Computed values

According to r2SCAN, Sm2Mn3Sb4S12 [P-1] has a net non-4f magnetic moment of 0.00 μB per formula unit.
According to r2SCAN, PrCr2Al20 [Fd-3m] has a net non-4f magnetic moment of 3.25 μB per formula unit, a magnetization excluding 4f moments of 0.10 T and a Fermi-level spin polarization in percent (4f moments excluded) of 2.
According to r2SCAN, AlNiS7Sm3 [P63, no. 173] has a net non-4f magnetic moment of 0.00 μB per formula unit.
According to r2SCAN, Co12Ho2P7 [P-6, no. 174] has a net non-4f magnetic moment of 6.91 μB per formula unit, a magnetization excluding 4f moments of 0.33 T and a Fermi-level spin polarization in percent (4f moments excluded) of 19.
According to r2SCAN, CdNdNi4 [F-43m, no. 216] has a net non-4f magnetic moment of 0.73 μB per formula unit, a magnetization excluding 4f moments of 0.096 T and a Fermi-level spin polarization in percent (4f moments excluded) of -45.
According to r2SCAN, Fe12Nd2P7 [P-6, no. 174] has a net non-4f magnetic moment of 0.00 μB per formula unit.